DFT results

Compound; Symmetry; Case; Theory; Remark; Linear specific heat coefficient γ [mJ/(mol K²)]
tetragonal LaPdNiSb2; P4/nmm, no. 129; (100) facet, 6.8 Å thick film; PBEsol+DMFT; -; 7.865
tetragonal HfZrCo2Cu2Zn2; P-4m2, no. 115; -; PBEsol+DMFT; -; 28.880
orthorhombic TaVMn2; Cmmm, no. 65; -; PBEsol+DMFT; -; 3.540
tetragonal Y5NiSe4; I4/m, no. 87; (001) biaxial strain, ε = +1.6%; PBEsol+DMFT; -; 17.63
orthorhombic Ti2VSi2Ge; Cmmm, no. 65; -; PBEsol+DMFT; -; 10.014
tetragonal IrPd2; I4/mmm, no. 139; 8 GPa; PBEsol+DMFT; -; 10.644
Ni2TeSe3; R-3m; -; PBEsol+DMFT; -; 9.252
orthorhombic Ti4SiCN2; Pmm2, no. 25; -; PBEsol+DMFT; -; 7.144
tetragonal BaRuRhP2; I-4m2, no. 119; -; PBEsol+DMFT; -; 4.070
orthorhombic BaCu3O4; Cmmm, no. 65; (010) biaxial strain, ε = +2%; PBEsol+DMFT; -; 24.608
orthorhombic WRu; Cmmm, no. 65; -; PBEsol+DMFT; -; 2.340
trigonal Co2NiGa3; P-3m1, no. 164; (10-10) facet, 7.0 Å thick film; PBEsol+DMFT; -; 10.938
tetragonal Fe2NiB2; P4/mbm, no. 127; -; PBEsol+DMFT; -; 34.930
RuNi3Al4; Im-3m; -; PBEsol+DMFT; -; 10.328
monoclinic YMn3Ga9; C2/m, no. 12; +3% [001] uniaxial strain; PBEsol+DMFT; -; 60.48
trigonal Ru2IrO6; P-3m1, no. 164; (0001) biaxial strain, ε = -0.8%; PBEsol+DMFT; -; 10.665
triclinic Pt2NiPdTe8; P-1, no. 2; -; PBEsol+DMFT; -; 13.75
AuCuBr6; P-3; -; PBEsol+DMFT; -; 18.560
monoclinic IrCo4; C2/m, no. 12; -; PBEsol+DMFT; -; 50.60
tetragonal Fe4CoZn5; P4/mmm, no. 123; at the lattice parameters of Fe4CoAl5; PBEsol+DMFT; -; 216.5
CrIr3; P63/mmc; +0.75% uniaxial strain along [0001]; PBEsol+DMFT; -; 10.364
trigonal Ti6N; P-31m, no. 162; -; PBEsol+DMFT; -; 19.411
orthorhombic TiZrGe; Ima2, no. 46; at the lattice parameters of TiNbGe; PBEsol+DMFT; doubtful: differences from other cells or methods may come from unequal k-meshes, smearings or other settings; 4.398
rhombohedral Sc3Fe2Ru6Ni; R-3m, no. 166; -; PBEsol+DMFT; -; 88.20
tetragonal NbPt2; I4/mmm, no. 139; (110) facet, 4.8 Å thick film; PBEsol+DMFT; -; 5.745
cubic Sr2RuAlS6; Fm-3m, no. 225; -; PBEsol+DMFT; -; 31.73
monoclinic NbSe3S8; C2, no. 5; -; PBEsol+DMFT; -; 11.93
tetragonal FeBe3; P4/mmm, no. 123; +1.6% [110] uniaxial strain; PBEsol+DMFT; not the ground state; 22.716
hexagonal CoCN2; P6_3/mmc, no. 194; -; PBEsol+DMFT; -; 5.448
monoclinic NiTa2Se6; C2/m, no. 12; -; PBEsol+DMFT; -; 4.437
monoclinic Co4Ni2Pt3; C2/m, no. 12; -; PBEsol+DMFT; -; 232.11
trigonal Zr5TiO3; P31m, no. 157; -; PBEsol+DMFT; -; 7.164